First-principles data

Q: What does DFT (r2SCAN) give for BaIr$_{2}$BP [I4mm, no. 107]?
A: The bulk resistivity at room temperature is 33.7 μΩ-cm.

Q: What does hybrid DFT (HSE06) give for Ag$_{3}$ZrF$_{7}$ [Cm, no. 8] (with the lattice vectors of Ag$_{3}$TiF$_{7}$)?
A: The calculated E$_{g}$ is 3.30 eV.

Task: estimate the r2SCAN+SOC result for α-HgI$_{2}$ [P4$_{2}$/nmc, no. 137].
Answer: relaxation-time-normalized electrical conductivity of the undoped crystal at 600 K 2.3e-05 ×10¹⁸ per Ω m s and relaxation-time-normalized electrical conductivity of the undoped crystal at 900 K 0.0023 ×10¹⁸ per Ω m s

Q: What does a learned potential give for amorphous 83SiO$_{2}$·11.7Sc$_{2}$O$_{3}$·5.3La$_{2}$O$_{3}$?
A: The mass per unit volume is 2.858 g/cm3, the atom density is 69.127 atoms/nm³ and the coordination number averaged over all cations is 4.550.

Task: estimate the DFT (r2SCAN) result for SrTi(PO4)2 [C2/c].
Answer: ε$_{∞}$ 3.33, ε$_{ion}$ 8.57, refractive index n 1.82, n$_{max}$ − n$_{min}$ 0.112, sub-bandgap reflectance 0.085 and electronic polarizability α$_{e}$ 16.3 Å³ per formula unit

Task: estimate the DFT (r2SCAN) result for TaAs2 [P6422].
Answer: lowest optical phonon frequency at Γ (imaginary shown as negative) 47.08 cm⁻¹

Q: What does DFT (PBEsol) give for MgY$_{3}$C [Pm$\bar{3}$m, no. 221]?
A: The Voigt-Reuss-Hill Poisson ratio ν$_{VRH}$ is 0.286, the longitudinal sound speed in the polycrystalline material is 5.228 km/s, the polycrystalline transverse sound velocity is 2.860 km/s and the elastic Debye temperature θ$_{D}$ is 329.3 K.

Task: estimate the r2SCAN+rVV10 result for a neutral missing bromine atom (v$_{\mathrm{Br}}$) in NbCl$_{2}$BrI [Immm, no. 71] (supercell size: 30 atoms).
Answer: net spin magnetization integrated over the cell 3 Bohr magnetons and maximum local spin moment 0.673 Bohr magnetons